ZnS (zinc sulfide) in P63/mmc
functional: DFT (r2SCAN)
energy relative to zinc blende: 339.8 meV per atom